DFT results

Formula & Symmetry & Functional & r²SCAN energy gap with spin-orbit interaction [eV] \\
\hline
AcMg$_{2}$VN$_{4}$ & Pmn2$_{1}$, orthorhombic & r2SCAN + spin-orbit coupling & 2.67 \\
BaCo4Sb2O12 & I4/m & r2SCAN + spin-orbit coupling & 1.47 \\
K$_{2}$(H$_{6}$TeO$_{6}$)(NO$_{3}$)$_{2}$·2H$_{2}$O & P2$_{1}$/c, monoclinic & r2SCAN + spin-orbit coupling & 3.95 \\
calcium silicofluoride & No. 148 & r2SCAN + spin-orbit coupling & 8.73 \\